Computed values

At the r²SCAN level, a neutral Pd vacancy (next to 8 Pd and 4 Sn) in CrPd6Sn [P4/mmm] (32-atom cell) shows a mean outward NN displacement Δr around the defect of -0.045 angstrom and a maximum host-atom displacement of 0.053 angstrom.

At the r²SCAN level, a neutral Bi vacancy in Ca2BiI [R-3m] (28-atom cell) shows a mean outward NN displacement Δr around the defect of -0.061 angstrom and a maximum host-atom displacement of 0.073 angstrom.

According to GGA-PBEsol, a neutral Pt vacancy (4-fold site) in GdPt2Ge2 [P4/nmm] (30-atom cell) has a mean outward NN displacement Δr around the defect of -0.215 angstrom and a maximum host-atom displacement of 0.218 angstrom.

At the r²SCAN level, a neutral Al antisite on the Y site in YPd2Al intermetallic [P6_3/mmc] (cell size N_atoms = 32) shows a mean outward NN displacement Δr around the defect of -0.115 angstrom and a maximum host-atom displacement of 0.140 angstrom.